Formula  Space group  System  Method  Remark  Result  experimental value
CdS  #160  -  r²SCAN and r²SCAN+rVV10  -  max. polar LO freq. 301 cm-1  CdS (phase not stated): zone-centre LO phonon 305 cm⁻¹ (single crystal, 80 K, A1 and E1 not separated, Raman scattering)
Ca2NbPt3Ge4  P-4m2  -  r2SCAN  -  ħω_p (intraband, unscreened) 3.38 eV; smallest principal Drude plasma energy ħω_p 1.21 eV; energy of the lowest-lying plasmon 16.22 eV; solar energy absorption of an opaque layer 43 %; luminous transmittance of a 10 nm thick film 24 %; spectral width of the hyperbolic regime 0.00 eV  -
Sn7Pd4La3  #12  -  r2SCAN  -  mean La Bader volume 23.0 Å3; mean Pd Bader volume 22.8 Å3; mean Sn Bader volume 24.5 Å3  -
K2AcBiTe4  P2/m  -  r²SCAN-L  -  hole eff. mass (directional harmonic avg.) 0.660 m_0  -
ZnHf  #63  -  r2SCAN  -  reflectance at 450 nm 39 %; reflectance at 550 nm 42 %; reflectance at 633 nm 48 %; reflectance at 650 nm 50 %  -
KCaI2Br  P1  -  r2SCAN  -  distance from Ca to its farthest first-shell neighbor 3.203 Å  -
Si1−xGex (x = 0.90625)/ZnS1−xSex (x = 0.625) interface, coherently strained to (110)-oriented GaAs  -  -  HSE06 + spin-orbit coupling  this method failed a lab check: barrier for electrons  conduction band offset (second layer relative to the first layer) -0.0157 eV  -
ordered Sr0.5Ca0.5O2  #5  -  r2SCAN  -  formation energy per atom -2.11 eV per atom  -
In6Sr2Ba  #191  -  r2SCAN  -  calculated VBM–CBM gap 0.00 eV  -
Ga2Cs4Se5  #2  -  r²SCAN+rVV10  -  elastic stiffness C44 12.3 GPa; elastic stiffness C55 7.6 GPa; elastic stiffness C66 11.3 GPa; elastic stiffness C14 -0.6 GPa; elastic stiffness C15 -2.7 GPa; elastic stiffness C16 -1.8 GPa  -
In5AlSb6  P-4m2  -  r2SCAN  -  formation energy per atom -0.24 eV per atom  -
InAuMg2S4  #121  -  r2SCAN  has imaginary modes; without LO-TO splitting  ω_max(Γ) 348 cm-1  -
In2HfMg  #123  -  r2SCAN  -  reflectance at 450 nm 56 %; reflectance at 550 nm 56 %; reflectance at 633 nm 57 %; reflectance at 650 nm 57 %  -
AgGaAl2  R-3m  (10-14) surface  r2SCAN  -  surface energy per unit area 0.61 J m-2  -
Zn2Ca2S3Se  #6  -  HSE06  -  calculated direct gap E_g,dir 2.623 eV  -
InFeMn2  #216  -  HSE12  not the ground state  electronic density of states near the Fermi level (within about 0.2 eV) 0.271 states/eV per atom; DOS spin polarization near E_F -34.52 %; maximum site-projected spin moment 4.509 Bohr magnetons  -
NiAg7F12  #148  -  r²SCAN+U  -  d ln μ/d ln V of the magnetic moment μ 0.05; bulk modulus 22.5 GPa  -
MnIr4  I4/m  -  SevenNet-l3i5 (machine-learned potential)  not the ground state  incompressibility 308 GPa  -
K4GeP4S12  #15  -  PBE  -  formation energy per atom -0.68 eV per atom  -
C8H8CoN4O2S2  #14  (001)-oriented surface, HO termination above H  r²SCAN+rVV10  -  out-of-plane displacement of outer hydrogen atoms (positive away from the slab centre) 0.07 Å; out-of-plane displacement of outer oxygen atoms (positive away from the slab centre) 0.10 Å  -
Ba4PtO6  R-3c  -  r2SCAN  -  max. polar LO freq. 522 cm-1  -
TaCa5N5  #57  at 600 K  r2SCAN  -  median phonon mean free path for heat conduction 14 nm; v_median of heat-carrying phonons 3.1 km/s; median lifetime of the phonons responsible for heat conduction 3.9 ps  -
In3Ga12Sn  P4/mmm  -  r2SCAN  -  d_NN(Ga–Ga) 2.82 Å; d_NN(Ga–Sn) 2.85 Å; d_NN(In–Ga) 2.85 Å  -
ordered Ni5Ga1.5Al1.5  #6  -  r2SCAN  -  plasma frequency 3.88 eV; RMS Fermi velocity 3.73 ×10⁵ m/s; ρλ 13.4 ×10⁻¹⁶ Ω m²; smallest intraband plasma frequency 3.51 eV; largest principal value of ω_p 4.28 eV; resistivity × MFP along the best axis 11.5 ×10⁻¹⁶ Ω m²  -
ordered Ga0.125Al0.875As  #38  -  HSE06  -  calculated largest spacing between adjacent energy levels near the Fermi level 2.136 eV; calculated gap between the highest occupied and lowest unoccupied levels 2.136 eV  -
Be2SeTe  I-42d  -  r²SCAN+D3(BJ)  -  wavenumber of the lowest-lying optical phonon at the Brillouin zone centre (negative if imaginary) 117.2 cm-1; relative permittivity ε_r (electronic contribution, averaged over directions) 6.351; long-wavelength refractive index n_∞ averaged over polarisation directions 2.520; n_e − n_o 0.004  -
FeZr2N  #194  -  PBEsol  doubtful  magnetocrystalline anisotropy energy (positive for an easy axis) -0.047 meV atom⁻¹; magnetocrystalline anisotropy energy density (positive for an easy axis) -0.529 MJ/m³  -
amorphous W0.62Ni0.14Nb0.13Mo0.11  -  -  r2SCAN  a learned potential made the glass; some cells are partly ordered; this method failed its lab check  combined electronic and vibrational thermal conductivity at 100 K 2.39 W/mK; combined electronic and vibrational thermal conductivity at 150 K 3.39 W/mK; combined electronic and vibrational thermal conductivity at 200 K 4.36 W/mK; combined electronic and vibrational thermal conductivity at 250 K 5.31 W/mK; combined electronic and vibrational thermal conductivity at 400 K 8.15 W/mK; combined electronic and vibrational thermal conductivity at 500 K 10.1 W/mK  -
InSe monolayer in contact with Cu3Au(111)  -  -  r²SCAN+rVV10  -  W_ad (unrelaxed) 0.667 J m-2; equilibrium interlayer distance d_eq 2.53 Å; contact work function 4.95 eV; vacuum level shift on adding the 2D layer -0.539 eV  -
RaAs2F12  #1  -  r²SCAN+rVV10  -  out-of-plane distance between a layer's outermost nuclei 7.55 Å; basal spacing of the crystal 9.12 Å; shortest interlayer contact 2.76 Å  -
MgGa2Ge  P4/mmm  -  r2SCAN  -  (ρλ)_max (worst transport axis) 7.42 ×10⁻¹⁶ Ω m²  -
cubic SiGe(110)/tetragonal ZnSnP2(110) heterostructure  -  -  r²SCAN+rVV10 with dielectric-dependent hybrid r²SCAN band edges  not checked against measurements  valence band offset (film relative to the substrate) 0.58 eV  -